Calculated properties

## IrSbSe$_{2}$S (Pnma, orthorhombic)
DFT-HSE06 results
calculated energy band gap: 1.2 eV

## ordered InTe$_{0.5}$Se$_{0.5}$ (P6$_{3}$mc, hexagonal)
DFT-HSE06 results
calculated energy band gap: 1.2 eV

## Ba$_{2}$CuScO$_{4}$ (P4/mmm, tetragonal)
DFT-HSE06 results
calculated energy band gap: 3.5 eV

## Ru2Ir (P-3m1)
DFT-PBE results
calculated energy band gap: 0.0 eV

## Ta$_{6}$WGe$_{7}$ (C2/m, monoclinic)
SCAN results
calculated energy band gap: 0.0 eV

## Cs$_{4}$Li$_{2}$In$_{2}$Pb$_{7}$ (C2, monoclinic)
DFT-HSE06 results
calculated energy band gap: 1.0 eV

## gallium monophosphide (GaP)
GW (G0W0 from PBE) results
calculated energy band gap: 2.1 eV
expt.: band gap 2.3 eV (zinc-blende, indirect)

## Bi2Te2Se, sheet
DFT-HSE06 results
calculated energy band gap: 1.4 eV

## Ga$_{3}$AlB$_{2}$N$_{6}$ (Amm2, orthorhombic)
rev-vdW-DF2 results
calculated energy band gap: 2.0 eV

## Ag2SiP2 (Ibam)
DFT-HSE06 results
calculated energy band gap: 0.1 eV

## Cs$_{4}$WO$_{5}$ (C2, monoclinic)
DFT-HSE06 results
calculated energy band gap: 4.5 eV

## TlCu$_{2}$Br$_{3}$ (Cmcm, orthorhombic)
DFT-HSE06 results
calculated energy band gap: 3.2 eV

## SmTc$_{2}$ (P6$_{3}$/mmc, hexagonal)
DFT-PBE results
remark: 4f levels left out
calculated energy band gap: 0.0 eV

## aluminum orthotantalate (AlTaO$_{4}$) (P2/c, monoclinic)
DFT-HSE06 results
calculated energy band gap: 5.3 eV

## Na$_{3}$ScBr$_{6}$ (R$\bar{3}$, rhombohedral)
an optimally tuned hybrid with spin-orbit coupling results
calculated energy band gap: 6.6 eV

## monoclinic CuB₂PS₆ (No. 5)
HSEsol results
calculated energy band gap: 2.5 eV